Calculated properties

r2SCAN with spin–orbit coupling run on V2Mn3Ga (Cmmm) finished: spin contribution to the magnetization = 0.59 T
r2SCAN with spin–orbit coupling run on TiNi₂Ir (P4/mmm) finished: spin contribution to the magnetization = 0.15 T
r2SCAN with spin–orbit coupling run on LaFe₂Ge₂ (I4/mmm) finished: spin contribution to the magnetization = 0.70 T
r2SCAN with spin–orbit coupling run on MgNi₁₁ (C2/m) finished: spin contribution to the magnetization = 0.64 T
r2SCAN with spin–orbit coupling run on TiCoNi₂ (Amm2) finished: spin contribution to the magnetization = 0.23 T
r2SCAN with spin–orbit coupling run on Ti5CrCo6 (Cmmm) finished: spin contribution to the magnetization = 0.58 T
r2SCAN with spin–orbit coupling run on Ca₂Ni₁₆In (R3m) finished: spin contribution to the magnetization = 0.39 T
r2SCAN with spin–orbit coupling run on CaMn₂ZrO₆ (R3) finished: spin contribution to the magnetization = 0.80 T
r2SCAN with spin–orbit coupling run on Na4VSe4 (P42/nmc) finished: spin contribution to the magnetization = 0.05 T
r2SCAN with spin–orbit coupling run on KSrVF₆ (P3̄1c) finished: spin contribution to the magnetization = 0.15 T
r2SCAN with spin–orbit coupling run on TaCo₃ (R3̄m) finished: spin contribution to the magnetization = 0.46 T
r2SCAN with spin–orbit coupling run on NaCrGeSe₃ (P2₁/m) finished: spin contribution to the magnetization = 0.26 T